## CoRh2Ga4 (R-3m)
r2SCAN results
remark: metallic, and in good metals electrons carry most of the heat
K/G: 3.01
longitudinal acoustic velocity: 5.02 km s⁻¹
speed of sound (transverse waves): 2.41 km s⁻¹
average sound velocity: 2.71 km s⁻¹
Debye temp.: 332 K
minimum lattice contribution to the thermal conductivity: 0.93 W/(m K)

## ZnSnF6 (Fm-3m)
r2SCAN results
first-order pressure coefficient of the electronic gap: 7.3 meV/GPa
computed ∂Eg/∂(ln V): -0.67 eV
computed derivative of the smallest direct gap with respect to ln V: -0.67 eV
bulk modulus: 91.7 GPa

## GaN/Al0.25Ga0.75N on GaN(0001)
HSE06+SOC results
remark: this method failed a lab check: barrier for holes
Ev(GaN) - Ev(Al0.25Ga0.75N): 0.182 eV

## Tl2UCl6 (P2_1/c)
HSE06 results
computed direct gap Eg^dir: 3.27 eV

## calcite-type InBO3
r2SCAN results
isochoric specific heat capacity (298 K): 0.455 J/g·K

## BaPdAuIn (R3m)
r2SCAN results
ε2^inter(3 eV): 5.7
ε2^inter(5 eV): 4.5

## K2C3O3N3H (Cmcm)
r2SCAN results
bulk modulus: 34 GPa

## Sm5Nb2O12 (C2/m)
HSE06 results
remark: 4f levels left out
computed E_gap: 1.80 eV

## C12H12F3NO3S (P1)
r2SCAN+rVV10 results
stiffness matrix element C44: 5.4 GPa
stiffness matrix element C55: 7.4 GPa
stiffness matrix element C66: 4.9 GPa
stiffness matrix element C14: -0.7 GPa
stiffness matrix element C15: 0.4 GPa
stiffness matrix element C16: 0.8 GPa

## Ta5Nb6Rh (Cmmm)
r2SCAN results
density of states at the Fermi level with spin-orbit coupling: 1.01 per eV per atom
SOC-corrected cohesive energy: 6.84 eV per atom

## ZrFeCoSn (F-43m)
r2SCAN results
maximum spin moment within an atomic sphere: 1.90 μ_B

## DyPSe3S (P-1), magnesium-on-dysprosium substitution
r2SCAN+rVV10 with HSE06 band edges results
remark: further charges may be stable
ZPL position for electron capture by a center of charge 0: 1.27 eV
dFC (electron capture, initial charge state 0): 0.54 eV
mean phonon energy ħω for electron capture at q = 0: 27 meV
classical electron capture barrier for charge state 0: 0.24 eV
emission peak energy for radiative electron capture in charge state 0: 0.73 eV
luminescence band width at 300 K for capture of an electron by the defect with charge 0: 0.41 eV